DFT results

| crystal | symmetry | theory | result |
|---|---|---|---|
| RbNaFeO(PO4) | P21/m | r2SCAN | volume of the conventional unit cell 295.0 Å³; number of formula units Z 2 |
| CaMg2Au2 | I4/mmm | AM05 | unit-cell volume 220.0 Å³; number of formula units Z 2 |